DFT results

half-Heusler yttrium platinum antimonide; r²SCAN+rVV10; cell volume (Z = 4) 282.2 Å³